Simulation summary

MnFe2Sn3 [Cmmm] by r²SCAN → total spin moment 7.55 μB/formula unit
tetragonal Tl2MgSe4 (thallium magnesium selenide) [I-4] by r2SCAN+rVV10 → total spin moment 0.00 μB/formula unit
tetragonal Mn-Co-Ga compound MnCo3Ga4 [P4/mmm] by LDA → total spin moment 2.22 μB/formula unit
alpha′-FeCo by vdW-DF → total spin moment 4.55 μB/formula unit
orthorhombic Lu-Mn-Co compound Lu2MnCo2 [Immm] by LDA (remark: other calculations of this phase find no net moment) → total spin moment 2.17 μB/formula unit
rock-salt lanthanum arsenide by r2SCAN+rVV10 → total spin moment 0.00 μB/formula unit
CaCu3O4 [Cmmm] by r2SCAN+U → total spin moment 0.00 μB/formula unit
Ag16Cd7NiSi8O32 [C2] by r²SCAN (remark: the magnetic order is undecided) → total spin moment 2.00 μB/formula unit
trigonal AuPd2Ti3BN2 [P-3m1] by r²SCAN → total spin moment 0.00 μB/formula unit
trigonal AlBe4C2N [P3m1] by r²SCAN → total spin moment 0.00 μB/formula unit
Lu3H2Br4 [P-3m1] by r2SCAN+rVV10 → total spin moment 0.00 μB/formula unit
tetragonal copper(II) hexafluorozirconate [I4/m] by HSE06+D3(BJ) (remark: other calculations of this phase find no net moment) → total spin moment 1.00 μB/formula unit
rhombohedral CoPb2TeO6 [R-3] by LDA (remark: other calculations of this phase find no net moment) → total spin moment 3.0 μB/formula unit
monoclinic RbAuI4 (rubidium gold iodide) [P21/c] by optB86b-vdW → total spin moment 0.00 μB/formula unit
rhombohedral Cu3GeTa3O11 [R-3c] by r2SCAN+U → total spin moment 0.00 μB/formula unit
trigonal In7Zr10N15 (indium zirconium nitride) [P-3m1] by PBEsol → total spin moment 0.00 μB/formula unit
hexagonal Zr-Mn-Ga-Sn compound ZrMn6GaSn5 [P-6m2] by PBE (remark: other calculations of this phase find no net moment) → total spin moment 12.83 μB/formula unit
KTiF4 [P21/m] by r2SCAN+U → total spin moment 0.00 μB/formula unit
monoclinic BiCu3SnS4 (bismuth copper tin sulfide) [Pm] by r2SCAN+rVV10 → total spin moment 0.00 μB/formula unit
monoclinic CuCa2TeO6 [P21/c] by r²SCAN → total spin moment 0.00 μB/formula unit
orthorhombic PaI2Br2 [Pbam] by r2SCAN+rVV10 → total spin moment 1.0 μB/formula unit
rhombohedral La4Fe3O12 (lanthanum iron oxide) [R-3] by r2SCAN+U (remark: the magnetic order is undecided) → total spin moment 12.00 μB/formula unit
rhombohedral Ca3Zn5Ru2O12 (calcium zinc ruthenium oxide) [R32] by r²SCAN (remark: another spin order may be lower) → total spin moment 4.00 μB/formula unit
Li2PrBr3 [R3m] by r²SCAN (remark: 4f moments left out) → total spin moment 0.00 μB/formula unit
VCoAs [Pnma] by PBE → total spin moment 0.00 μB/formula unit
MnFeCoPd8 [Cm] by r²SCAN (remark: another spin order may be lower) → total spin moment 11.93 μB/formula unit
monoclinic MnZrP2S [C2/m] by r2SCAN+rVV10 → total spin moment 0.00 μB/formula unit
tetragonal ScCr3As3 (scandium chromium arsenide) [P4/nmm] by r2SCAN+rVV10 (remark: the magnetic order is undecided) → total spin moment 0.00 μB/formula unit
V3C2 [Cmcm] by PBEsol → total spin moment 0.00 μB/formula unit
tetragonal Ni-Ir-Zn compound Ni15IrZn4 [P4/mmm] by r²SCAN → total spin moment 8.26 μB/formula unit
hexagonal In2PbP2 (indium lead phosphide) [P63/mmc] by r2SCAN+rVV10 → total spin moment 0.00 μB/formula unit
hexagonal RbCu2Si (rubidium copper silicide) [P63/mmc] by r2SCAN+rVV10 → total spin moment 0.00 μB/formula unit